Computed values

The (110) surface of RbMnP2O7 (space group P21/c) (ending in O over half a plane of Rb2O2 and Rb, from the bulk band edges) was studied in r²SCAN+U, where its surface IP equals 6.13 eV.

Within DFT (r2SCAN), the (011) surface of Na2MgGeO4 (space group Pc) (remark: may be polar) is found to have a surface formation energy of 0.94 J/m^2.

tetragonal Y₂BiO₂ (101) on top of hexagonal AlN (112̄0) was studied in r²SCAN+rVV10, where its closest atomic contact across the interface equals 1.76 Å and its interface dipole (ID) equals -1.58 eV.

Holes in GaAl₂(PO₄)₃ (space group C2, monoclinic) was studied in HSE06+SOC (remark: The holes are so heavy that they may hop rather than move in bands, which the calculation assumes), where its Seebeck coefficient α for a doping density of 1e+18/cm³ at 600 K equals 836 μV K⁻¹, its Seebeck coefficient α for a doping density of 1e+19/cm³ at 600 K equals 638 μV K⁻¹, its Seebeck coefficient α for a doping density of 1e+20/cm³ at 600 K equals 440 μV K⁻¹ and its Seebeck coefficient α for a doping density of 1e+21/cm³ at 600 K equals 241 μV K⁻¹.

Within r²SCAN+rVV10, PCl3 (space group Pnma) is found to have a Vzz(P) of -11.4 ×10²¹ V/m² and a (Vxx − Vyy)/Vzz at the P site of 0.01.

a (001)-oriented GaV₂O₅ surface (space group P1̄, triclinic) (a half-occupied layer of O termination above 2 O and GaVO₂) was studied in DFT (r2SCAN), where its electron work function equals 4.92 eV.

Within revPBE+D3, B1 YbTe is found to have a G_iso of 32.2 GPa, an isotropic Young's modulus of 77.8 GPa, an isotropic Poisson's ratio of 0.206, a second-order elastic constant C11 of 131 GPa, a second-order elastic constant C12 of 0.8 GPa and a second-order elastic constant C13 of 0.8 GPa.

Within r²SCAN shifted to the HSE06 gap, Na₃In₃OsO₈ (space group R3̄m, rhombohedral) is found to have an ordinary index no at 589 nm (E ⊥ c) of 1.88 and a c-axis refractive index at 589 nm of 1.87.

Within DFT (PBEsol), Re₉Al₈Si₁₀ (space group I4mm, tetragonal) is found to have a net magnetic moment μ of 0.00 μB per atom.

Within DFT (r2SCAN), Ni4Cu9Al11 (space group Cmmm) is found to have an absorption cross section per particle volume (C_abs/V) for a small sphere immersed in water, 400 to 700 nm of 11 μm²/μm³ and an absorption cross section per particle volume (C_abs/V) for a small sphere immersed in water, 700 to 1350 nm of 4.4 μm²/μm³.

a (112̄0)-oriented ordered Hf₁.₅Zr₀.₅BiP surface (space group P3m1, trigonal) (5.7 Å thick layer) was studied in DFT (r2SCAN) (remark: doubtful), where its electron work function equals 4.13 eV.

Within DFT (r2SCAN), amorphous SiO₂/largely crystalline HfO₂ with an oxide layer whose cations are 75% Th and 25% Mg (remark: a learned potential made the glass) is found to have a ΔVT of -0.426 V, a thickness gain of 2.753 Å and an energy per cation with respect to the bulk crystalline oxide of 0.479 eV.